Computed values

crystal	space group	system	functional	mean IS (vs. CaSnO3 or SnO2) [mm/s]
Ba2AgSn7	P-4m2	119Sn Mössbauer spectroscopy	r²SCAN	2.29
MgHgSn2As4	I-4	119Sn Mössbauer spectroscopy	r2SCAN+rVV10	1.79
Sc3PtSn3	C2/m	119Sn Mössbauer spectroscopy	r²SCAN	1.79
ScPdSn	P-62m	119Sn Mössbauer spectroscopy	r²SCAN	1.67
PbSn5Br12	C2/m	119Sn Mössbauer spectroscopy	r2SCAN+rVV10	4.27
La3Zn4Sn4	Immm	119Sn Mössbauer spectroscopy	r²SCAN	1.72
Ba2CuSn3	Fmmm	119Sn Mössbauer spectroscopy	r²SCAN	1.95
Ca3Co2Sn7	Cmmm	119Sn Mössbauer spectroscopy	r²SCAN	2.13